Calculated properties

We ran r²SCAN+rVV10 shifted to the HSE06 gap on SbPO2Cl6 in P2_1/c, monoclinic and found that its refractive index at 589 nm (at 41° from c) is 1.74, its refractive index at 589 nm (at 23° from a) is 1.79 and its refractive index at 589 nm (along b) is 1.81.

We ran r²SCAN+rVV10 on Ra3V2Se8 in R-3m, rhombohedral and found that its energy above hull is 4 meV/atom, its cohesive energy is 4.30 eV/atom, its density is 5.90 g/cm³ and its formation energy with spin-orbit coupling is -1.488 eV/atom.

We ran r²SCAN+rVV10 on melt-quenched amorphous aluminum lanthanum niobium oxide (La/(Al+La+Nb) = 0.27, Nb/(Al+La+Nb) = 0.12) (remark: a learned potential made the glass; this method failed its lab check; its conductivities tend to be low) and found that its Allen-Feldman thermal conductivity at 300 K is 0.921 W/(m K) and its thermal diffusivity at 300 K is 0.401 mm²/s.

We ran r²SCAN+rVV10 with HSE06 band edges on the tetragonal PbTiO3(100)/SrHfO3(010) heterojunction and found that its valence offset (film less substrate) is 1.24 eV and its conduction offset (film less substrate) is -1.65 eV.

When Nb2Au in Fmmm, orthorhombic is calculated with r2SCAN, the field gradient Vzz (Nb) is 3.04 ×10²¹ V/m², the quadrupole coupling size (Nb) is 23.5 MHz and the highest NQR line (Nb) is 3.90 MHz.

We ran r2SCAN on Ta2V3Si in P6_3/mmc, hexagonal and found that its mean on site force constant (Ta) is 172 N/m, its mean on site force constant (V) is 182 N/m and its mean on site force constant (Si) is 161 N/m.

When Sc4ZrTiIn6 in I4/mmm, tetragonal is calculated with HSE06, the computed band gap is 0.00 eV.

When Sc3HfAl8 in P3m1, trigonal is calculated with r2SCAN, the colour CIELAB (L*) is 81, the colour CIELAB (a*) is 0.00, the colour CIELAB (b*) is 2 and the colour CIELAB (C*) is 2.

We ran r²SCAN+U+rVV10 on CrTiCl6 in C2/c, monoclinic and found that its energy of formation is -1.66 eV/atom.

When a film of LiPd(10-10) on BaAg5(10-10), lattice match 3 is calculated with r²SCAN+rVV10, the work of separation is 2.14 J/m², the shortest distance across is 2.52 Å and the contact potential is 0.352 eV.

When 4H-SiC covered by a-Y0.7Hf0.3O1.65 is calculated with r²SCAN with hybrid band edges (remark: a learned potential made the glass), the hole barrier is 2.538 eV.

When Ca2Ru2Zn in Immm is calculated with r2SCAN, the reflectance (450 nm) is 52 %, the reflectance (550 nm) is 51 %, the reflectance (633 nm) is 50 % and the reflectance (650 nm) is 50 %.

When ZrCu9In2 in R-3m, rhombohedral is calculated with r2SCAN, the width of hyperbolic range is 0.00 eV and the mean interband ε2 from 800 to 2500 nm is 60.

We ran r2SCAN on Ni2SeS in Cmm2 (at 300 K) and found that its cubic forces at classical thermal displacements percent of harmonic is 26, its four phonon percent of heat carrying phonons scattering is 7 and its tunnelling percent of conductivity is 4.

When HfZrRu2 in P4/mmm, tetragonal is calculated with r2SCAN, the colour CIELAB (L*) is 76, the colour CIELAB (a*) is 2, the colour CIELAB (b*) is 3 and the colour CIELAB (C*) is 4.

We ran r2SCAN on the NiAs-type PtSb(10-11) surface (terminated by a half-occupied layer of Pt, with Sb beneath) and found that its surface energy is 0.70 J/m2.

We ran r2SCAN on VMn7C in P4/mmm and found that its density is 6.27 g/cm³, its energy above competing phases is 56 meV/atom, its cohesive energy is 3.96 eV/atom and its states at Fermi level is 0.60 per eV per atom.

When LaOBr/PtS2 bilayer is calculated with HSE06 with r²SCAN's spin-orbit shift, the computed lower sheet's gap is 2.62 eV and the computed upper sheet's gap is 5.54 eV.

When SrRh2Ge2 in I4/mmm, tetragonal is calculated with r2SCAN, the resistivity times mean free path along worst axis is 23.8 ×10⁻¹⁶ Ω m².

We ran HSE06 with spin–orbit coupling on CB electrons in CsAuS in Cmcm, orthorhombic and found that its highest power factor over relaxation time (300 K) is 4.5 ×10¹⁰ W/(m K² s), its highest power factor over relaxation time (600 K) is 17 ×10¹⁰ W/(m K² s) and its highest power factor over relaxation time (900 K) is 33 ×10¹⁰ W/(m K² s).

We ran r2SCAN on CrFeNi in I4mm and found that its interband ε2 (3 eV) is 24 and its interband ε2 (5 eV) is 6.7.

We ran r²SCAN+rVV10 on K2TbDyS4 in P2/m and found that its electron mass (along b) is 0.49 m_e, its electron mass (at 3° from a) is 0.50 m_e and its electron mass (at 3° from the normal to the ab plane) is 0.72 m_e.

When V11Mn in Immm is calculated with r²SCAN+rVV10, the density of states within about 0.4 eV of the Fermi level is 1.391 states/eV per atom.

When Pd6Cu2Sn in C2/m, monoclinic is calculated with r2SCAN, the absorption of a small sphere in water (400 to 700 nm) is 19 μm²/μm³ and the absorption of a small sphere in water (700 to 1350 nm) is 3.7 μm²/μm³.